crystal	space group	method	remark	result
SrMgAg2AlIn	No. 12	PET-MAD-S 1.6 (machine-learned potential)	-	bulk modulus B 49 GPa
Pt(100) (Fm-3m) on top of SiB3(100) (Imma)	-	r2SCAN+rVV10	this method failed a lab check: work of separation	W_sep 4.82 J m-2
Cu4FeSe4	No. 121	r2SCAN + spin-orbit coupling	-	magnetocrystalline anisotropy K 0.15 MJ/m³; E_MCA 0.17 meV per magnetic atom; magnetic anisotropy field H_K 1.4 T; κ (magnetic hardness) 1.63; theoretical (BH)_max 15 kJ/m³; magnetic polarization J (spin only) 0.27 T
W3RhB3	No. 63	r2SCAN	-	imaginary part of the dielectric constant due to interband transitions at 0.5 eV 80; imaginary part of the dielectric constant due to interband transitions at 0.75 eV 54; imaginary part of the dielectric constant due to interband transitions at 1 eV 49; imaginary part of the dielectric constant due to interband transitions at 1.25 eV 42; imaginary part of the dielectric constant due to interband transitions at 1.5 eV 35; imaginary part of the dielectric constant due to interband transitions at 2 eV 29